We ran r²SCAN on PbSb2O6-type CaSb2O6 (P-31m) and found that its E_f is -2.07 eV atom⁻¹.
When hexagonal rubidium scandium oxide RbScO2 (P6_3/mmc) (temperature: 300) is calculated with r²SCAN, the phonon thermal conductivity κ_ph in the direction where it is highest, from the Boltzmann equation with r2SCAN at 300 K is 9.93 W/m·K, the mean κ_lat at 300 K with no phonon–isotope scattering (r2SCAN phonon BTE) is 9.09 W/m·K, the four-phonon scattering fraction for heat-carrying modes at 300 K from the Boltzmann transport equation with r2SCAN is 9 % and the Λ_50 at 300 K (phonon BTE, r2SCAN) is 17.4 nm.
We ran r²SCAN on cubic sodium lanthanum oxide NaLaO2 (Fd-3m) and found that its volume per atom is 16.6 Å3/atom.
When hexagonal praseodymium bromide PrBr (P6_3/mmc) is calculated with r²SCAN+rVV10, the ρ_calc is 6.47 g/cm^3, the decomposition energy (negative if stable) is 98 meV atom⁻¹ and the DOS(E_F) is 0.39 per eV per atom.
We ran PET-OMAD-S (machine-learned potential) on Ga2InP3 (P3m1) and found that its B_0 is 72 GPa.
When a sheet of FeBr2 (two layers, turned 180°, Br over a deeper Br) is calculated with rev-vdW-DF2, the near-Fermi-level density of states (DOS, window half-width ≈ 0.2 eV) is 0.939 states/eV per atom, the degree of spin polarisation around E_F is -100 % and the largest single-site spin moment (m_max) is 3.452 μ_B.
When TcF4 (Cmce) is calculated with r²SCAN+rVV10, the volume per atom is 12.4 Å3/atom.
When orthorhombic tantalum molybdenum nitride TaMoN2 (Pmmn) is calculated with r²SCAN, the magnetic moment is 0.00 μ_B/atom.
We ran r²SCAN on hexagonal Lu-Mg-Bi compound Lu2MgBi3 (P6_3/mcm) and found that its volume per atom is 29.9 Å3/atom.
We ran EAM (force field) on Fe2Pd3Ag3 (P4mm) and found that its lowest q = 0 optical phonon frequency ν_opt (minus sign if imaginary) is 90.45 cm-1.
When monoclinic Y-Ru-Ga compound Y6RuGa (P2_1/m) is calculated with r²SCAN, the spin polarization of the current (negative for minority spin) is 22 %, the smallest principal plasma frequency is 1.31 eV, the ħω_p (largest principal component) is 1.56 eV, the resistivity × mean free path (ρλ) is 45.0 10⁻¹⁶ Ω m², the best-axis ρλ product is 40.6 10⁻¹⁶ Ω m² and the product of bulk resistivity and mean free path along the least favourable axis is 52.8 10⁻¹⁶ Ω m².
When a (1 1 0)-oriented surface of cubic Zr-Cd compound Zr3Cd (Pm-3m) is calculated with r²SCAN, the work function is 3.85 eV.
We ran PET-OMAD-S+D3(BJ) (machine-learned potential) on a sheet of In4TeSe2S (Cm) (1 layer) and found that its cleavage energy is 0.48 J/m2.
We ran r²SCAN on KLaOsO6 (P312) and found that its ρ_calc is 4.84 g/cm^3, its decomposition energy (negative if stable) is 119 meV atom⁻¹ and its cohesive energy is 5.22 eV atom⁻¹.
When Na2CdO2 (Pna21) is calculated with a learned potential, at 300 K with vibrations, on a structure that the potential relaxed and DFT didn't, the mean atomic volume at T = 300 K from a machine-learned force field with lattice vibrations is 14.47 Å3/atom.
We ran HSE06 on ThCu2P2 (P-3m1) and found that its calculated min. direct gap is 0.96 eV.
When BaAg2 (P6/mmm) is calculated with r²SCAN, the ρ_calc is 6.55 g/cm^3, the decomposition energy (negative if stable) is -33 meV atom⁻¹, the cohesive energy is 2.88 eV atom⁻¹ and the DOS(E_F) is 0.35 per eV per atom.
When W–18Mo–2Re strained −0.5% glide, +1% normal is calculated with PBE in a virtual crystal, the shear modulus is 156 GPa, the tetragonal shear constant C′ is 167 GPa and the Peierls stress is 1.18 GPa.
When rhombohedral strontium chromium ruthenium oxide Sr2CrRuO6 (R-3) (double counting: following, kelvin: 600) is calculated with PBEsol+DMFT at 600 K, the proportion of states on the magnetic ions at the poorer edge of the DMFT band gap, defined as 0 if the gap is absent or set by a broad band is 46 %.
We ran r²SCAN+U on tetragonal silver manganese fluoride AgMnF3 (I4/mcm) and found that its ρ_calc is 5.43 g/cm^3.
When tetragonal calcium palladium hydride CaPdH2 (P4/mmm) is calculated with derived from r²SCAN and from the RPA on formation and cohesion (on PBE's orbitals), the formation energy correction (RPA) is 0.10 eV atom⁻¹.
When orthorhombic sodium chromium sulfide Na2CrS2 (Cmc2_1) is calculated with the learned potential PET-OMATPES, at its own relaxed structure and not DFT's, the volume V after geometry optimisation with a machine-learned force field is 20.65 Å3/atom, the MLIP formation energy (MLIP-relaxed structures) is -1.144 eV atom⁻¹ and the MLIP energy above competing phases (MLIP-relaxed structures) is 70 meV atom⁻¹.
When Sr2AuH3 (P-3m1) is calculated with HSE06, the calculated min. direct gap is 2.81 eV, the ρ_calc is 5.62 g/cm^3 and the decomposition energy (negative if stable) is 112 meV atom⁻¹.
When rhombohedral chromium tin oxide Cr3SnO6 (R-3) is calculated with r²SCAN+U, the largest site-resolved magnetic moment is 2.42 μ_B, the magnetization is 0.00 T and the FM stabilisation energy against the most favourable competing order is -52 meV per magnetic atom.